Simulation summary

We ran r²SCAN+SOC on p-type transport in ordered Mg0.8Cd0.2Te (P3m1) and found that its Seebeck coefficient α for a doping density of 1e+18/cm³ at 300 K is 359 μV/K, its Seebeck coefficient α for a doping density of 1e+19/cm³ at 300 K is 170 μV/K, its Seebeck coefficient α for a doping density of 1e+20/cm³ at 300 K is 63 μV/K and its Seebeck coefficient α for a doping density of 1e+21/cm³ at 300 K is 25 μV/K. When a V_Zn center in Zn2GaPN4 (I-4) (site 2c at 0 0.5 0.25) is calculated with r²SCAN with HSE06 band edges (remark: further charges may be stable), the zero-phonon line (ZPL) for electron capture at q = -1 is 2.45 eV, the reorganisation energy λ for electron capture by a centre of charge -1 is 0.68 eV, the mean energy of the phonons coupled to electron capture by a center of charge -1 is 79 meV, the lower bound on the HR factor for electron capture at charge -1 is 8.6, the classical electron capture barrier for charge state -1 is 1.16 eV and the emission peak energy for radiative electron capture in charge state -1 is 1.77 eV. When Hf3SnO8 (hafnium tin oxide) (I-42m) is calculated with PBEsol, the average volume per atom is 11.1 Å³/atom. When Mg2Ir2Si (magnesium iridium silicide) (P4/mbm) is calculated with r2SCAN, the interband ε_2 at 0.5 eV is 23, the interband ε_2 at 0.75 eV is 13, the interband ε_2 at 1 eV is 6.8, the interband ε_2 at 1.25 eV is 4.5, the interband ε_2 at 1.5 eV is 4.3 and the interband ε_2 at 2 eV is 9.9. When the InGaP2 (100) [P-4m2] [zincblende (110)]/Al2TiO5 (010) [Cmcm] interface is calculated with r²SCAN+rVV10, the interface separation energy is 0.42 J/m2, the minimum atom–atom distance between film and substrate is 1.70 Å and the interfacial dipole is 0.12 eV. We ran HSE06 on Ce2ONS (P3m1) and found that its computed minimum vertical gap between the valence and conduction bands is 1.00 eV. When the Ba-Pt-Zn compound Ba6PtZn2 (P21/c) is calculated with r2SCAN, the N(E_F) with SOC is 0.90 per eV per atom. When CoPdB (cobalt palladium boride) (Fdd2) is calculated with r²SCAN+SOC, the spin magnetization is 0.21 T. We ran HSE06 on spinel ZnFe2O4 and found that its computed minimum vertical gap between the valence and conduction bands is 3.28 eV. Measurements on ZnFe2O4 (Fd-3m) find a smallest direct gap of 2.3 eV (spinel, optical). We ran HSE06+SOC on CaPtGe2 (calcium platinum germanide) (Immm) and found that its undoped thermopower at 300 K with ∇T along c is -8 μV/K, its undoped thermopower at 600 K with ∇T along c is -17 μV/K and its undoped thermopower at 900 K with ∇T along c is -25 μV/K. We ran r²SCAN+rVV10 on MgCdSe2 (Pc) and found that its ratio of bulk to shear moduli (K/G) is 2.86, its compressional wave velocity is 3.79 km s⁻¹, its shear sound velocity is 1.85 km s⁻¹, its Debye velocity is 2.08 km s⁻¹, its Debye temperature T_D is 209 K and its lower limit of lattice thermal conductivity is 0.48 W m-1 K-1. When Cr(N2H5)2(SO4)2 (P-1) is calculated with r²SCAN+rVV10, the average phonon frequency of the Cr atoms is 223 cm^-1, the average phonon frequency of the N atoms is 707 cm^-1, the average phonon frequency of the H atoms is 1800 cm^-1, the average phonon frequency of the S atoms is 670 cm^-1 and the average phonon frequency of the O atoms is 494 cm^-1.